First-principles data

Compound, Space group, System, Method, Remark, Result
SrRuOsO6 (11-20) surface, No. 149, 5.3 Å film, mBEEF, -, surface electron affinity 4.01 eV
ML PtTe2 in contact with Pd (111), -, -, r2SCAN+rVV10, -, unrelaxed work of separation 1.92 J/m²; spacing 2.29 Å; work function of the contact 5.36 eV; change of vacuum level on adding the sheet -0.612 eV
HfZrPt2Ga4, No. 38, at 16 GPa, HSE06, -, lowest optical phonon at the zone centre (negative if imaginary) 92.25 cm⁻¹
KScS2, No. 166, -, PBEsol, -, lowest optical phonon at the zone centre (negative if imaginary) 118.1 cm⁻¹; mean lattice thermal conductivity at 300 K 5.927 W/(m K); lattice thermal conductivity across the c axis at 300 K 6.858 W/(m K); lattice thermal conductivity along the c axis at 300 K 4.063 W/(m K); mean lattice thermal conductivity at 300 K with a single isotope of each element 5.986 W/(m K)
BaNiF4, Cmc21, -, r2SCAN+U, -, distance to the next valence band of its spin 0.01 eV
CaBiAsO6, No. 149, -, MACE-MPA-0 (machine-learned potential), -, shear modulus (Hill average) 47.44 GPa; Young's modulus (Hill average) 123.3 GPa; elastic constant C11 226.8 GPa; elastic constant C12 120.0 GPa; elastic constant C13 49.99 GPa; elastic constant C33 115.3 GPa
lanthanum yttrium oxide, No. 11, -, r2SCAN, -, lowest optical phonon at the zone centre (negative if imaginary) 92.55 cm⁻¹; mean electronic relative permittivity 3.531; long-wavelength refractive index (mean over directions) 1.879
Mg2Ru5GaSi2, No. 127, -, r2SCAN + SOC, -, spin magnetisation 0.17 T
Ca2CoAl4Ge2, No. 139, -, r2SCAN, "metallic, and in good metals electrons carry most of the heat", electronic thermal conductivity by Wiedemann Franz at 300 K 22 W/(m K); bulk over shear modulus 1.40; longitudinal sound speed 6.18 km/s; transverse sound speed 3.74 km/s; mean sound speed 4.13 km/s; Debye temperature 463 K; minimum lattice thermal conductivity 1.1 W/(m K)
LiGdHfO4, Pnnm, -, r2SCAN, the magnetic order is undecided, net magnetic moment 1.00 μB per atom
Sn3TeSeS, No. 11, electron transport, r2SCAN + SOC, "The undoped crystal's own electrons and holes change the coefficient by 10 μV/K or more up to 10¹⁸ per cm³ at 600 K and up to 10¹⁹ at 900 K, and the second set's often at heavier doping and lower temperature too. Those values hang on the gap, and on giving electrons and holes the same relaxation time. r2SCAN usually makes a gap too narrow. HSE06 gives these bands a gap of 0.54 eV", "highest power factor over relaxation time (with a coefficient of at least 100 microvolt per K, 300 K) 3.4 ×10¹⁰ W/(m K² s); highest power factor over relaxation time (with a coefficient of at least 100 microvolt per K, 600 K) 9.5 ×10¹⁰ W/(m K² s); highest power factor over relaxation time (with a coefficient of at least 100 microvolt per K, 900 K) 25 ×10¹⁰ W/(m K² s)"
indium niobate, No. 12, In_Nb, r2SCAN with HSE06 band edges, further charges may be stable, zero phonon line (electron capture at charge -1) 2.99 eV; relaxation energy (electron capture at charge -1) 1.20 eV; mean phonon energy (electron capture at charge -1) 48 meV; lower bound on the Huang Rhys factor (electron capture at charge -1) 24.8; classical barrier to nonradiative capture (electron capture at charge -1) 0.67 eV; emission peak if radiative (electron capture at charge -1) 1.79 eV